Calculated properties

InBAl6N8 (P3m1) by PBEsol => computed minimum direct energy gap 1.162 eV
CuCPS (Cm) by LDA (remark: doubtful: it includes the strain energy of another functional's geometry) => energy per atom referenced to the R3m-ordered phase with 40% unlike pairs -47.69 meV atom⁻¹
TmAuGe (P63mc) by r2SCAN => thulium 5d density of states at the Fermi energy per eV per thulium atom 0.18, gold 5d density of states at the Fermi energy per eV per gold atom 0.030, germanium 4s density of states at the Fermi energy per eV per germanium atom 0.007, germanium 4p density of states at the Fermi energy per eV per germanium atom 0.044
Sn5Te (C2/m) by PBEsol => frequency of the lowest Γ-point optical mode (negative values denote imaginary frequencies) 14.81 cm-1
LaAu4Al8Ge (I4/mmm) by r2SCAN => number of 3p electrons per aluminum atom in filled states 2.2, normalized first moment of the occupied Al 3p projected density of states about EF -3.92 eV, number of 4s electrons per germanium atom in filled states 1.3, normalized first moment of the occupied Ge 4s projected density of states about EF -9.13 eV, number of 4p electrons per germanium atom in filled states 3.1, normalized first moment of the occupied Ge 4p projected density of states about EF -3.36 eV
KCrSnTe3 (P21/m), 119Sn Mössbauer effect by r²SCAN+rVV10 => Sn Mössbauer shift δ (w.r.t. CaSnO3 or SnO2) 2.91 mm/s, quadrupole splitting (QS) at the Sn site 1.02 mm/s, principal EFG component Vzz at the Sn site -12.3 ×10²¹ V/m², asymmetry parameter η of the Sn EFG tensor 0.11
CaAgGa3 (Fmm2) by r2SCAN => density ρ 5.968 g/cm3, mean NN distance 2.705 Å, Ga–neighbour distance averaged over the 5 closest atoms 2.663 Å
CoCu2Al8 (C2/m) by r2SCAN => Co–Al nearest-neighbor distance 2.36 Å, Cu–Al nearest-neighbor distance 2.52 Å